According to r²SCAN, the (102) surface of MgGa2SiN4 [I-42m, No. 121] has a surface ionization potential (IP) of 5.28 eV.

According to HSE, the (001) surface of K2Na2IrO4 [P21/c, No. 14] (terminated by half a layer of K, with O, Na2O, KIrO, O, O, KIrO, Na2O, O and 2 K beneath, from the bulk band edges) has a surface ionization potential (IP) of 3.31 eV.

At the HSE level, the (10-10) surface of hexagonal SrNiO3 [P63/mmc, No. 194] (Sr-terminated, with O beneath, from the bulk band edges) shows a surface ionization potential (IP) of 5.54 eV.

At the r²SCAN level, the (10-11) surface of Tl6TeO6 [R-3] (ending in Tl over TlO, from the bulk band edges) shows a surface ionization potential (IP) of 4.87 eV.

At the HSE level, the (101) surface of BaSr3Ti4O12 [P4/mmm, No. 123] (terminated by half a layer of BaO, with TiO2 beneath, from the bulk band edges) shows a surface ionization potential (IP) of 5.58 eV.

According to r2SCAN+U, the (001) surface of MgV4O10 [P-1, No. 2] (O-terminated, with V beneath, from the bulk band edges) has a surface ionization potential (IP) of 7.95 eV.

According to r²SCAN, the (010) surface of InSb2Se [P-1, No. 2] (14.0 Å thick film) has a surface ionization potential (IP) of 4.93 eV.

At the r²SCAN level, the (001) surface of BaSnO2 [P21/c] (ending in O over Ba2Sn2O2, from the bulk band edges) shows a surface ionization potential (IP) of 3.37 eV.

At the HSE level, the (111) surface of ZnSeO4·H2O [C2/c] (ending in H over H, O, O and O, from the bulk band edges) shows a surface ionization potential (IP) of 8.94 eV.

According to r2SCAN+rVV10, the (010) surface of Ca(H2PO4)2·H2O [P-1, No. 2] (H-terminated, with half a layer of O, H, O, H and O beneath, from the bulk band edges) has a surface ionization potential (IP) of 7.82 eV.

According to r2SCAN+rVV10, the (100) surface of Sr2BeSb2 [Ibam, No. 72] has a surface ionization potential (IP) of 3.17 eV.

According to r²SCAN, a neutral Cl-on-Br antisite in a sheet of ZrBrCl (36-atom cell) (remark: doubtful) has an ionization potential (IP) of 4.21 eV.

At the r²SCAN level, the (100) surface of InSbO3 [Pna21, No. 33] shows a surface ionization potential (IP) of 6.22 eV.

According to r²SCAN, the (001) surface of Cs2LiTaO4 [Fddd, No. 70] has a surface ionization potential (IP) of 5.11 eV.

According to HSE12s+SOC, the (11-20) surface of InAl4N2P3 [R3m] (3.6 Å film) has a surface ionization potential (IP) of 6.11 eV.

At the r²SCAN level, the (023) surface of pseudobrookite-type MgTi2O5 shows a surface ionization potential (IP) of 7.13 eV.

According to HSE, the (110) surface of CdZnSe2 [Pmn21] (ending in CdZnSe2 over CdZnSe2, from the bulk band edges) has a surface ionization potential (IP) of 6.19 eV.

According to HSE, the (100) surface of MgZn3Se4 [P-43m] (ending in half a plane of Zn over 2 Se, from the bulk band edges) has a surface ionization potential (IP) of 6.19 eV.

At the HSE level, the (0001) surface of Ba4HfRu3O12 [R-3m, No. 166] (terminated by 3 O, with Ba and Ru beneath, from the bulk band edges) shows a surface ionization potential (IP) of 5.39 eV.

According to r2SCAN+U, the (110) surface of Ba2VSi2O8 [P4bm, No. 100] (Ba-terminated, with 2 O beneath, from the bulk band edges) has a surface ionization potential (IP) of 3.38 eV.

At the HSE level, the (11-20) surface of MgLaCuP2 [P3m1, No. 156] (4.1 Å thick film) shows a surface ionization potential (IP) of 4.16 eV.

At the r²SCAN level, the (101) surface of chalcopyrite BeSiN2 [I-42d] (ending in half a plane of N over Be, N and Si, from the bulk band edges) shows a surface ionization potential (IP) of 8.14 eV.

According to r²SCAN, the (011) surface of YScS3 [Cmcm] has a surface ionization potential (IP) of 6.38 eV.

According to HSE, the (22-1) surface of C10H10Cl4MnN2 [C2/c] (ending in H (out of HCl) over half a plane of H, Cl (out of HCl) and CH, from the bulk band edges) has a surface ionization potential (IP) of 5.98 eV.

At the r2SCAN+rVV10 level, the (130) surface of RaSbO2Br [Cmcm, No. 63] shows a surface ionization potential (IP) of 4.90 eV.

At the r2SCAN+SOC level, the (101) surface of Cs2PoCl2Br4 [I4/mmm, No. 139] (12.5 Å thick film) shows a surface ionization potential (IP) of 6.55 eV.

According to r²SCAN, the (010) surface of LaP7 [P21/c, No. 14] (P-terminated, with P, P and La beneath, from the bulk band edges) has a surface ionization potential (IP) of 4.98 eV.

According to HSE, the V(Sn)^{×} defect (next to 5 S and 1 Se) in a sheet of Sn2PtS5Se (cell size N_atoms = 27) has an ionization potential (IP) of 6.68 eV.

At the HSE level, the (121) surface of ZnInCrS4 [Imma, No. 74] (terminated by half a layer of S, with half a layer of Cr, half a layer of S and S beneath, from the bulk band edges) shows a surface ionization potential (IP) of 6.91 eV.

According to HSE, the (0001) surface of NiSnTeO6 [P-31c, No. 163] (Sn-terminated, with 3 O beneath, from the bulk band edges) has a surface ionization potential (IP) of 6.97 eV.

According to HSE, the (110) surface of AgCuIn2Se4 [I-4, No. 82] (Se-terminated, with AgIn beneath, from the bulk band edges) has a surface ionization potential (IP) of 5.77 eV.

According to r²SCAN, the (211) surface of Ca3N2 [Ia-3, No. 206] (terminated by half a layer of Ca2N2, with CaN beneath, from the bulk band edges) has a surface ionization potential (IP) of 3.15 eV.